{"compound": "CuC2N3", "space_group": "Cmcm, #63", "method": "HSE06+BSE", "binding energy of the first direct exciton [eV]": 0.775, "first bright exciton energy EX [eV]": 3.301, "589 nm refractive index with excitonic contributions included": 2.264}
{"compound": "RhSnS", "space_group": "P21/c, #14", "system": "hydrogen in an interstitial position", "method": "DD-RSH-CAM", "(0/+1) CTL above the VBM [eV]": 0.28, "(0/+1) CTL below the CBM [eV]": 0.03}